{"formula": "Cu-In-Ni-Sn compound CuInNiSn₂", "sg": "P3m1", "xc": "SG4", "density of states within about 0.2 eV of the Fermi level [states/eV per atom]": 0.400}
{"formula": "Sr-Au compound SrAu₃", "sg": "R-3m", "xc": "vdW-DF3-opt1", "density of states within about 0.2 eV of the Fermi level [states/eV per atom]": 0.315, "mean Fermi velocity [10⁵ m/s]": 8.053}
{"formula": "Hf-Zr-Co compound Hf₂ZrCo", "sg": "Cmc2₁", "case": "-1.6% uniaxial strain along [100]", "xc": "r²SCAN-L", "density of states within about 0.2 eV of the Fermi level [states/eV per atom]": 1.211}
{"formula": "Fe2TaGe", "sg": "Fm-3m", "xc": "WC", "density of states within about 0.2 eV of the Fermi level [states/eV per atom]": 0.674, "mean Fermi velocity [10⁵ m/s]": 1.534, "spin polarisation near the Fermi level [%]": 98.39, "largest spin moment on one atom [μB]": 0.596}
{"formula": "Mo-Co-Al compound Mo₂Co₂Al", "sg": "Immm", "case": "on the lattice of Ti2Co2Al", "xc": "LDA", "density of states within about 0.2 eV of the Fermi level [states/eV per atom]": 1.020}
{"formula": "Ni-Au-In compound Ni₂AuIn", "sg": "P4/mmm", "xc": "PBEsol", "density of states within about 0.2 eV of the Fermi level [states/eV per atom]": 0.323, "mean Fermi velocity [10⁵ m/s]": 3.855, "shear modulus (Hill average) [GPa]": 67.36, "Young's modulus (Hill average) [GPa]": 178.7, "elastic constant C11 [GPa]": 252.3, "elastic constant C12 [GPa]": 119.8}
{"formula": "lanthanum aluminum oxide (La₃AlO)", "sg": "Pm-3m", "case": "+2.25% shear strain between [110] and [001]", "xc": "PBEsol+D3(BJ)", "density of states within about 0.2 eV of the Fermi level [states/eV per atom]": 0.566, "energy relative to the unstrained cell [meV/atom]": 1.471, "shear stress [GPa]": 0.851}
{"formula": "Mn-Co-Mg compound MnCo₂Mg₃", "sg": "P4/mmm", "xc": "HISS", "remark": "doubtful: it relaxed to a cell whose proportions differ from the given one's by over 8%", "density of states within about 0.2 eV of the Fermi level [states/eV per atom]": 0.268, "spin polarisation near the Fermi level [%]": -18.57, "largest spin moment on one atom [μB]": 4.688}
{"formula": "Ba-Pt compound Ba₂Pt₃", "sg": "Cmce", "case": "(1 1 0) face, 9.7 Å film", "xc": "r²SCAN+D3(BJ)", "density of states within about 0.2 eV of the Fermi level [states/eV per atom]": 0.375}
{"formula": "MgCo6GaC2", "sg": "Fm-3m", "xc": "PBEsol", "density of states within about 0.2 eV of the Fermi level [states/eV per atom]": 0.724, "spin polarisation near the Fermi level [%]": -28.69, "shear modulus (Hill average) [GPa]": 123.0, "Young's modulus (Hill average) [GPa]": 314.8, "elastic constant C11 [GPa]": 467.7, "elastic constant C12 [GPa]": 122.3}
{"formula": "W-Co-Al compound W₂CoAl₃", "sg": "R-3m", "case": "+1.5% biaxial strain in the (0001) plane", "xc": "LAK", "density of states within about 0.2 eV of the Fermi level [states/eV per atom]": 0.279}
{"formula": "magnesium scandium zirconium oxide (MgSc₂ZrO)", "sg": "P4/mmm", "xc": "PBEsol", "density of states within about 0.2 eV of the Fermi level [states/eV per atom]": 0.586}
{"formula": "CaAu3Zn3", "case": "(0001) film, about 10 Å thick (on the ordered crystal's own axes), with Ba for the outermost Ca", "xc": "LDA", "density of states within about 0.2 eV of the Fermi level [states/eV per atom]": 0.363}
{"formula": "Mg5PdAg4", "sg": "P4/mmm", "case": "(101) surface, 12.7 Å film", "xc": "HSE06", "density of states within about 0.2 eV of the Fermi level [states/eV per atom]": 0.289}
{"formula": "Ti4FeNi", "sg": "Cmmm", "case": "(100) surface, 8.4 Å film", "xc": "r²SCAN-L", "density of states within about 0.2 eV of the Fermi level [states/eV per atom]": 1.028}
{"formula": "indium gold arsenide (InAuAs₂)", "sg": "C2/m", "xc": "PBEsol", "density of states within about 0.2 eV of the Fermi level [states/eV per atom]": 0.241, "mean Fermi velocity [10⁵ m/s]": 9.211}
{"formula": "Mo-Ni-Cu compound MoNiCu₂", "sg": "P4mm", "xc": "LDA", "density of states within about 0.2 eV of the Fermi level [states/eV per atom]": 0.654, "mean Fermi velocity [10⁵ m/s]": 3.710, "shear modulus (Hill average) [GPa]": 94.29, "Young's modulus (Hill average) [GPa]": 249.5, "elastic constant C11 [GPa]": 373.4, "elastic constant C12 [GPa]": 138.3}
{"formula": "RhPdZnAl", "sg": "P4mm", "case": "at 6 GPa", "xc": "N12", "density of states within about 0.2 eV of the Fermi level [states/eV per atom]": 0.331, "mean Fermi velocity [10⁵ m/s]": 5.733}
{"formula": "Cd-Cu compound Cd₈Cu", "sg": "C2/m", "xc": "MS-B86bl", "density of states within about 0.2 eV of the Fermi level [states/eV per atom]": 0.260}
{"formula": "Mg3Sc3Au2", "sg": "P-62m", "xc": "PBEsol", "density of states within about 0.2 eV of the Fermi level [states/eV per atom]": 0.806, "shear modulus (Hill average) [GPa]": 21.20, "Young's modulus (Hill average) [GPa]": 58.03, "elastic constant C11 [GPa]": 110.4, "elastic constant C12 [GPa]": 63.36, "elastic constant C13 [GPa]": 54.03}
{"formula": "Pt-Ni compound Pt₃Ni", "sg": "P4/mmm", "case": "+1.6% uniaxial strain along [001], other dimensions held", "xc": "AM05", "density of states within about 0.2 eV of the Fermi level [states/eV per atom]": 1.569, "mean Fermi velocity [10⁵ m/s]": 3.154, "spin polarisation near the Fermi level [%]": -26.61, "largest spin moment on one atom [μB]": 0.782}
{"formula": "A15 Cr₃Rh", "xc": "r²SCAN+SOC", "density of states within about 0.2 eV of the Fermi level [states/eV per atom]": 1.487}
{"formula": "Ba-Rh-Sn compound BaRh₃Sn₂", "sg": "P6/mmm", "xc": "PBEsol", "remark": "doubtful: the k-mesh, or the interpolation on it, may be too coarse", "density of states within about 0.2 eV of the Fermi level [states/eV per atom]": 0.329}
{"formula": "V-Ni-Ga compound VNiGa", "sg": "I4mm", "case": "on the lattice of VRuGa", "xc": "LDA", "density of states within about 0.2 eV of the Fermi level [states/eV per atom]": 1.038, "mean Fermi velocity [10⁵ m/s]": 2.567}
{"formula": "La-Sc-Pd-Ga compound LaScPd₂Ga₂", "case": "film with its surfaces parallel to the (10-10) planes, about 12 Å thick, with Zn for the outermost Ga", "xc": "HISS", "density of states within about 0.2 eV of the Fermi level [states/eV per atom]": 0.474}
{"formula": "Hf-Ti-Fe compound HfTi₂Fe", "sg": "Immm", "xc": "AM05", "density of states within about 0.2 eV of the Fermi level [states/eV per atom]": 1.067, "mean Fermi velocity [10⁵ m/s]": 2.298}
{"formula": "V₄ZnC₂As", "sg": "P-6m2", "case": "+1.5% uniaxial strain along [11-20], other dimensions held", "xc": "PBEsol", "density of states within about 0.2 eV of the Fermi level [states/eV per atom]": 0.540, "energy relative to the unstrained cell [meV/atom]": 2.793, "uniaxial stress, positive in tension [GPa]": 4.985}
{"formula": "molybdenum ruthenium aluminum nitride (Mo₄RuAlN₂)", "sg": "P-6m2", "case": "on the lattice of Ti4RuAlN2", "xc": "TM", "density of states within about 0.2 eV of the Fermi level [states/eV per atom]": 0.881}
{"formula": "SnV2Te4", "sg": "C2/m", "xc": "PBEsol", "density of states within about 0.2 eV of the Fermi level [states/eV per atom]": 0.573}
{"formula": "MnAl", "sg": "Pm-3m", "case": "+0.8% biaxial strain in the (110) plane", "xc": "LDA", "density of states within about 0.2 eV of the Fermi level [states/eV per atom]": 1.092, "mean Fermi velocity [10⁵ m/s]": 2.646, "spin polarisation near the Fermi level [%]": -82.52, "largest spin moment on one atom [μB]": 1.768, "energy relative to the unstrained cell [meV/atom]": 1.531, "mean in-plane stress, positive in tension [GPa]": 2.498, "observed": "unstrained MnAl (τ, P4/mmm): ordered moment 1.94 μB (for Mn)"}
{"formula": "Mg3Y2Sc", "sg": "P4/mmm", "xc": "HISS+SOC", "density of states within about 0.2 eV of the Fermi level [states/eV per atom]": 0.834}
{"formula": "cerium gold zinc silicide (Ce₂AuZnSi₂)", "sg": "P-6m2", "xc": "r2SCAN", "remark": "doubtful: the cell isn't fully relaxed", "density of states within about 0.2 eV of the Fermi level [states/eV per atom]": 1.417, "spin polarisation near the Fermi level [%]": 66.26, "largest spin moment on one atom [μB]": 1.063}